DFT results

hexagonal Sc4C2TeS (P-6m2) | r²SCAN | volume-normalized absorption cross section of a small nanosphere in water (400–700 nm) 12 μm²/μm³ | volume-normalized absorption cross section of a small nanosphere in water (700–1350 nm) 7.5 μm²/μm³
monoclinic C13H9F4I2NOS (P21) | r²SCAN+rVV10 | EFG tensor eigenvalue V_zz for O 14.5 ×10²¹ V/m² | quadrupole asymmetry parameter for oxygen 0.19 | modulus of the oxygen nuclear quadrupole coupling e²Qq/h 8.95 MHz | frequency of the uppermost O NQR line 2.67 MHz | EFG tensor eigenvalue V_zz for N -8.67 ×10²¹ V/m² | quadrupole asymmetry parameter for nitrogen 0.44